Computed values

Formula & Space group & System & Functional & Remark & Result \\
\hline
TiTaFe4 & F-43m & - & DFT (r2SCAN) & - & calculated band gap 0.00 eV \\
hexagonal CGaTaTi & No. 186 & - & DFT (r2SCAN) & - & calculated band gap 0.00 eV \\
tetragonal MnPt₉Y₂ & No. 123 & - & DFT (r2SCAN) & - & plasma frequency 4.31 eV; rms Fermi velocity 3.87 ×10⁵ m/s; resistivity times mean free path 11.9 ×10⁻¹⁶ Ω m²; lowest plasma frequency 3.49 eV; highest plasma frequency 4.67 eV; resistivity times mean free path along best axis 10.2 ×10⁻¹⁶ Ω m² \\
MgY2ZnCd3 & Cm & - & PET-MAD-S 1.6 (machine-learned potential) & - & transverse speed of sound in a polycrystal 2.014 km/s; elastic Debye temperature 235.4 K \\
K4Au2SbP & Amm2 & - & r2SCAN+rVV10 & - & hole mass (along a) 1.6 m_e; hole mass (along c) 1.6 m_e; hole mass (along b) 3.7 m_e \\
ZrNi4Ge2 & P42/mnm & (111) surface, no spin & DFT (LDA) & - & surface energy 2.23 J/m² \\
Sc2NiAl3 & P63/mmc & - & DFT (r2SCAN) & - & log moment slope with log volume 0.82; hydrostatic bulk modulus 108 GPa \\
monoclinic ScSrTe₄Y & No. 10 & +1.6% (001) biaxial strain & DD-RSH-CAM & - & calculated band gap 1.62 eV \\
monoclinic RaS₂(010) slab & No. 15 & 9.6 Å thick & optB86b-vdW & - & surface electron affinity 2.72 eV \\
Rb4OSe & Fddd & - & DFT (r2SCAN) & - & r2SCAN gap without the coupling 1.64 eV \\
monoclinic ordered CaIn₀.₅Ga₀.₅F₄ & No. 10 & - & DFT (r2SCAN) & - & elastic constant (C11) 71.1 GPa; elastic constant (C12) 34.6 GPa; elastic constant (C13) 47.4 GPa; elastic constant (C22) 127 GPa; elastic constant (C23) 41.4 GPa; elastic constant (C33) 74.9 GPa \\
orthorhombic NiRh₄ & No. 71 & - & DFT (r2SCAN) & - & mean Bader charge (Ni) 0.23 e; mean Bader charge (Rh) -0.06 e \\
black phosphorus & No. 64 & dilute-limit Si incorporation & r2SCAN+rVV10 & it replaces P & heat of solution from its element 0.69 eV; heat of solution at saturation 1.21 eV; change of volume 0.2 Å³ per solute atom \\
trigonal ordered Mg₀.₅Cd₀.₅Te & No. 164 & superlattice with 3/3 periodicity & SG4 & - & volume 26.4 Å³ per atom \\
triclinic CuMg₂O₈P₂ & No. 2 & - & r2SCAN+U & - & energy above hull 0.0 meV/atom; density 3.50 g/cm³ \\
tetragonal CrNbRuV & No. 99 & - & DFT (r2SCAN) & - & permittivity at 633 nm (ε1) 7.7; permittivity at 633 nm (ε2) 39 \\
monoclinic RuTa₈Ti₂ & No. 12 & - & DFT (r2SCAN) & - & net moment 0.00 μB per atom \\
orthorhombic GeHf₂O₈Ti & No. 65 & - & hybrid DFT (HSE06) & - & calculated band gap 3.37 eV \\
orthorhombic O₄Sc₂Y & No. 63 & - & hybrid DFT (HSE06) & - & calculated band gap 0.00 eV \\
RbZr2(PO4)3 & R-3c & at 300 K & DFT (r2SCAN) & - & cubic forces at classical thermal displacements percent of harmonic 13 \\
orthorhombic F₈MgSrZn₂ & No. 65 & - & r2SCAN shifted to the HSE06 gap & - & onset of direct absorption at 1 per μm 7.85 eV; calculated onset above band gap 0.57 eV; onset of direct absorption at 10 per μm 8.55 eV; direct absorption at 589 nm 0.00 per μm; efficiency of an ideal solar cell 0.5 μm thick by direct absorption 0.0 % \\
tetragonal CoGa₅(001) slab & No. 140 & top layer a half-occupied layer of Ga, then 2 Ga & DFT (r2SCAN) & - & surface energy 1.05 J/m² \\
orthorhombic P₆Sn₂Sr₅ & No. 55 & - & r2SCAN+rVV10 & - & bulk over shear modulus 1.65; longitudinal sound speed 4.69 km/s; transverse sound speed 2.72 km/s; mean sound speed 3.02 km/s; Debye temperature 300 K; minimum lattice thermal conductivity 0.63 W/(m K) \\
La2Pt4ZnSi3 & P-4m2 & - & DFT (r2SCAN) & - & unscreened plasma energy of free electrons 4.06 eV; least unscreened plasma energy over polarisations 2.33 eV; lowest plasmon 15.30 eV; plasmonic quality −ε1/ε2 at 633 nm 0.08; sunlight absorbed by an opaque piece 43 %; daylight through a 10 nm film 36 % \\
La9Bi7O16Se8 & Amm2 & - & hybrid DFT (HSE06) & - & volume 19.5 Å³ per atom \\
KRhIO6 & P312 & - & DFT (r2SCAN) & - & field gradient Vzz (I) 9.53 ×10²¹ V/m²; field gradient's asymmetry (I) 0.10; quadrupole coupling size (I) 159 MHz; highest NQR line (I) 47.5 MHz; field gradient Vzz (O) -13.5 ×10²¹ V/m²; field gradient's asymmetry (O) 0.94 \\
trigonal ordered ZnSe₀.₈S₀.₂ & No. 156 & - & r2SCAN + SOC & - & undoped conductivity over relaxation time (900 K) 4.3e-05 ×10¹⁸ per Ω m s \\
tetragonal Au₂CuTa & No. 99 & - & DFT (r2SCAN) & - & interband ε2 (3 eV) 12; interband ε2 (5 eV) 7.3 \\
orthorhombic Ge₂La₆Si & No. 71 & - & DFT (r2SCAN) & - & interband ε2 (3 eV) 13; interband ε2 (5 eV) 7.3 \\
amorphous aluminum-yttrium-nickel (75 at.% Al, 13.3 at.% Y and 11.7 at.% Ni) & - & - & DFT (r2SCAN) & a learned potential made the glass & Kubo-Greenwood resistivity at 300 K 115 μΩ cm \\
tetragonal bismuth chloride oxide & - & temperature: 300, mass of: Cl, mass: 126.9 & Boltzmann equation in r2SCAN+rVV10, with Cl's mass set to 126.9 & - & mean lattice thermal conductivity at 300 K by the Boltzmann equation in r2SCAN, with one element's mass changed 3.92 W/(m K); lattice thermal conductivity in its best direction at 300 K by the Boltzmann equation in r2SCAN, with one element's mass changed 5.29 W/(m K); lattice thermal conductivity in its worst direction at 300 K by the Boltzmann equation in r2SCAN, with one element's mass changed 1.17 W/(m K); ratio of the best direction's lattice thermal conductivity to the worst's at 300 K by the Boltzmann equation in r2SCAN, with one element's mass changed 4.52; mean lattice thermal conductivity with one isotope of each element at 300 K by the Boltzmann equation in r2SCAN, with one element's mass changed 3.96 W/(m K); mean width of the phonons, as a share of their frequency, at 300 K by the Boltzmann equation in r2SCAN, with one element's mass changed 3.00 % \\
monoclinic B₂Ba₂O₆Sr & No. 12 & - & DFT (r2SCAN) & - & rms displacement along one axis at 0 K (Ba) 0.038 Å; rms displacement along one axis at 0 K (Sr) 0.039 Å; rms displacement along one axis at 0 K (B) 0.054 Å; rms displacement along one axis at 0 K (O) 0.064 Å \\